First-principles data

At the r²SCAN shifted to the HSE06 gap level, RbK₂Mg₂F₇ (space group I4/mmm) shows a n$_∞$ of 1.42, an ε$_∞$ of 2.01, a refractive index at 589 nm of 1.42, a Δn (long-wavelength limit) of 0.000, a Δn at 589 nm of 0.000 and a reciprocal dispersive power of 120.
According to r2SCAN, Li2NbF6 (space group P-31m) has a theoretical smallest valence-to-conduction band separation at the same k-point of 0.78 eV.
According to r2SCAN, the Se 3d core level of BaCuScSe3 (space group Cmcm) (reference: 2H-NbSe2, in space group 194) has an E$_B$ measured from E$_{VBM}$ of 53.70 eV, a core-level binding energy shift of 0.60 eV, an initial-state contribution to the binding energy shift of -0.10 eV and a final-state contribution to the core-level shift of 0.70 eV.
At the r2SCAN level, MgAg2ZnGa2 (space group P21/m) shows a 4d-projected local density of states at the Fermi level per eV per silver atom of 0.035, a 3d-projected local density of states at the Fermi level per eV per zinc atom of 0.008, a 4s-projected local density of states at the Fermi level per eV per gallium atom of 0.053 and a 4p-projected local density of states at the Fermi level per eV per gallium atom of 0.34.
At the r2SCAN level, intermetallic Zn$_4$Ga$_4$Al$_3$ (space group #2) shows an imaginary part of the interband dielectric function at 0.5 eV of 148, an imaginary part of the interband dielectric function at 0.75 eV of 91, an imaginary part of the interband dielectric function at 1 eV of 66, an imaginary part of the interband dielectric function at 1.25 eV of 52, an imaginary part of the interband dielectric function at 1.5 eV of 43 and an imaginary part of the interband dielectric function at 2 eV of 34.
According to r2SCAN, PbO2 (space group I4/m) has a modulus of elasticity in shear of 16.0 GPa, a modulus of elasticity in tension of 44.7 GPa, a Poisson's coefficient ν of 0.40, a density ρ of 7.49 g/cc, a K of 68.4 GPa and a universal anisotropy index A^U of 17. In experiments on PbO2 (III), the bulk modulus is 223 GPa. In experiments on PbO2 (P42/mnm), the density is 9640 kg/m³ (298 K).
According to r2SCAN, Y$_2$AgSi$_3$ (yttrium silver silicide) (space group #187) has an enthalpy of formation of -0.60 eV/atom.
According to M06-HF, intermetallic Ba$_4$HgPb$_2$ (space group #166) has a theoretical energy band gap of 4.39 eV.
According to r²SCAN+rVV10, K$_3$Ta$_2$S$_{11}$ (potassium tantalum sulfide) (space group #15) has an energy above the hull (EAH) of 1 meV per atom, a cohesion energy of 4.33 eV/atom, a density ρ of 3.34 g/cc and an E$_{form}$ (SOC) of -0.999 eV/atom.
According to r2SCAN, spinel CuFeCr$_4$S$_8$ has an energy above the hull (EAH) of 0.0 meV per atom, a cohesion energy of 4.24 eV/atom and a density ρ of 3.99 g/cc.
At the r2SCAN level, Ca2YAgAu2In3 (space group Amm2) shows a width of the hyperbolic region of 0.00 eV and an interband ε$_2$ averaged over 800–2500 nm of 33.
At the r2SCAN level, MnCoSi2 (space group P4/mmm) shows a distance between the nearest cobalt and silicon atoms of 2.38 Å and a distance between the nearest manganese and silicon atoms of 2.38 Å.
At the HSE06 + SOC level, holes in Sr2GaTaO6 (space group I4/m) shows a Seebeck coefficient α for a doping density of 1e+18/cm³ at 600 K of 794 uV/K, a Seebeck coefficient α for a doping density of 1e+19/cm³ at 600 K of 596 uV/K, a Seebeck coefficient α for a doping density of 1e+20/cm³ at 600 K of 398 uV/K and a Seebeck coefficient α for a doping density of 1e+21/cm³ at 600 K of 204 uV/K.
According to r²SCAN+rVV10 with HSE06 band edges, Br on Se's site in orthorhombic Sb2Se3 (space group Pnma) (site 4c at 0.24 0.25 0.23, in the growth that favours it most) (remark: The perfect crystal gains by a distortion that a defect or a carrier set off in another calculation, so it is probably unstable at 0 K, and these numbers are for the undistorted form) has a formation energy for E$_F$ in the middle of the band gap of 0.71 eV.
According to r2SCAN, K2BaMo2O8 (space group R-3m) has a ΔE(VB1–VB2) of 0.06 eV.
According to r2SCAN, Zn4P6N12Te (space group I-43m) has a phonon free energy F$_{ph}$(50 K) of 100 meV per atom, a phonon free energy F$_{ph}$(100 K) of 99 meV per atom, a phonon free energy F$_{ph}$(200 K) of 93 meV per atom, a phonon free energy F$_{ph}$(298 K) of 81 meV per atom, a phonon free energy F$_{ph}$(600 K) of 16 meV per atom and a phonon free energy F$_{ph}$(1000 K) of -121 meV per atom.
At the r2SCAN level, Hf3Rh4Si4 (space group Immm) shows a distance between the nearest rhodium and silicon atoms of 2.35 Å and a distance between the nearest hafnium and silicon atoms of 2.80 Å.
At the r2SCAN level, AgPdAs$_2$O$_7$ (space group #5) shows a magnetization M of 0.00 μB per atom.
At the r2SCAN level, GdNi$_4$B (gadolinium nickel boride) (space group #191) shows a mean atoms-in-molecules (AIM) charge on Gd of 1.53 e, a mean atoms-in-molecules (AIM) charge on Ni of -0.30 e and a mean atoms-in-molecules (AIM) charge on B of -0.33 e.
At the r²SCAN+rVV10 level, Ba2GaBiSb (space group Pmmn) shows a density of states at the Fermi energy including spin-orbit interaction of 0.40 per eV per atom.
According to r2SCAN, Sr$_2$Pb$_2$Cu$_2$RuO$_8$Cl (space group #123) has a mean atomic volume of 14.4 Å³/atom.
According to r²SCAN+rVV10, the Y$_2$C$_3$(110)/ScPt(110) interface has an ideal work of separation (W$_{sep}$) of 1.83 J/m^2, a shortest film–substrate distance of 2.15 Å and a work function difference (Y$_2$C$_3$ minus ScPt) of -0.94 eV.
At the HSE06 + SOC level, Ag4SiO4 (space group P42/n) shows a relaxation-time-normalized electrical conductivity of the undoped crystal at 900 K of 7.1e-05 ×10¹⁸ per Ω m s.
At the r2SCAN level, Nb$_3$CoN (niobium cobalt nitride) (space group #63) shows a magnetization M of 0.00 μB per atom.